DFT results

- Ho5ZnIn4(110) surface (space group P4/mmm): DFT (r2SCAN) r2SCAN E_ads(NH3, molecular) -1.13 eV